Computed values

According to DFT (r2SCAN), the (213) surface of Ti2IrCuSn2 in I-42d (remark: may be polar) has an E_surf of 1.90 J/m^2.

At the DFT (PBE) level, the (130) surface of BaSb2 in Cmcm (remark: perhaps lowered by a distortion) shows an E_surf of 0.26 J/m^2.

At the DFT (r2SCAN) level, a (201̄)-oriented ReP₂ surface in #12 shows an E_surf of 0.93 J/m^2.

According to r²SCAN+rVV10, the (110) surface of HfAu2Zn in Fm-3m has an E_surf of 1.70 J/m^2.

At the DFT (r2SCAN) level, a (112)-oriented NdGaSi surface in #109 shows an E_surf of 0.99 J/m^2.

At the DFT (PBE) level, the (010) surface of monoclinic HfO2 in P21/c (5.2 Å film) (remark: doubtful: it includes the strain energy of another functional's geometry) shows an E_surf of 2.51 J/m^2.

According to RPBE, a (110)-oriented cubic boron arsenide surface in #216 (11.9 Å film) has an E_surf of 1.28 J/m^2.

According to DFT (PBE), a (100)-oriented BaCuRuAs₂ surface in #119 (4.1 Å film) has an E_surf of 0.68 J/m^2.

According to r²SCAN+rVV10, the (001) surface of Ni6InTe2 in I4mm has an E_surf of 0.55 J/m^2.

At the DFT (r2SCAN) level, a (010)-oriented KNb₂O₄ surface in #25 shows an E_surf of 0.55 J/m^2.

At the DFT (PBE) level, a (101̄0)-oriented Y₂CO surface in #166 (6.0 Å film) (remark: doubtful: it includes the strain energy of another functional's geometry) shows an E_surf of 2.06 J/m^2.

According to DFT-LDA, a (112̄0)-oriented ordered Ga₀.₂₅Al₀.₇₅Sb surface in #160 (11.0 Å film) (remark: doubtful: it includes the strain energy of another functional's geometry) has an E_surf of 0.71 J/m^2.

At the DFT (PBE) level, a (100)-oriented PtPdSi₂ surface in #31 (3.5 Å film) (remark: doubtful: it includes the strain energy of another functional's geometry) shows an E_surf of 1.14 J/m^2.

At the PET-OMat-S (machine-learned potential) level, a (112̄0)-oriented NbVN₂ surface in #187 (4.3 Å film) shows an E_surf of 2.11 J/m^2.

According to DFT (PBE), a (101̄3)-oriented BaZnSi surface in #194 has an E_surf of 0.72 J/m^2.

According to PET-MAD-S 1.6 (machine-learned potential), the (11-20) surface of GaAl2SbAs2 in P3m1 (6.3 Å film) has an E_surf of 0.71 J/m^2.

According to DFT (PBEsol), the (11-20) surface of InGa2Sb2As in P3m1 (8.6 Å film) has an E_surf of 0.43 J/m^2.

According to DFT (PBE), a (100)-oriented CsCl-type YAu surface has an E_surf of 1.10 J/m^2.

According to DFT (PBEsol), a (100)-oriented Au₂Cu₅ surface in #12 (13.1 Å film) has an E_surf of 1.46 J/m^2.

At the DFT (r2SCAN) level, a (210)-oriented BaAuIn surface in #62 shows an E_surf of 0.58 J/m^2.

At the PET-OMAD-S (machine-learned potential) level, a (101̄0)-oriented LiMg₂ surface in #164 (5.5 Å film) shows an E_surf of 0.60 J/m^2.

At the DFT (PBEsol) level, a (112̄0)-oriented Li₂TaNbO₆ surface in #148 (5.2 Å film) shows an E_surf of 0.96 J/m^2.

At the DFT (PBEsol) level, a (101̄0)-oriented GaSc₂N₃ surface in #164 (5.5 Å film) (remark: doubtful: it includes the strain energy of another functional's geometry) shows an E_surf of 2.01 J/m^2.

According to r²SCAN+rVV10, a (010)-oriented LiBa₂LuSi₂ surface in #26 has an E_surf of 0.73 J/m^2.

According to DFT (PBEsol), a (112̄0)-oriented ordered PbS₀.₅Se₀.₅ surface in #160 (8.4 Å film) (remark: doubtful: it includes the strain energy of another functional's geometry) has an E_surf of 0.36 J/m^2.

At the DFT (PBE) level, a (101̄2)-oriented ScS₂ surface in #164 shows an E_surf of 0.09 J/m^2.

According to DFT (r2SCAN), a (001)-oriented BaRh₂B₂H surface in #139 has an E_surf of 0.50 J/m^2.

At the DFT-LDA level, the (101̄1) surface of Ag (silver) in #166 (4.9 Å film) (remark: doubtful: it includes the strain energy of another functional's geometry) shows an E_surf of 1.17 J/m^2. Experiment gives Ag (Fm-3m) a mean surface energy of 1.14 J/m² (crystal-vapor).

According to DFT (PBE), the (110) surface of SrAu in Pm-3m has an E_surf of 0.50 J/m^2.

At the PBEsol+D3 level, a (001)-oriented rutile-type calcium bromide surface in #136 (4.4 Å film) (remark: doubtful: it includes the strain energy of another functional's geometry) shows an E_surf of 0.31 J/m^2.

According to DFT (r2SCAN), a (001)-oriented Pt₅ZnP surface in #123 has an E_surf of 1.43 J/m^2.

At the r²SCAN+rVV10 level, the (100) surface of ScPb in Fm-3m shows an E_surf of 0.77 J/m^2.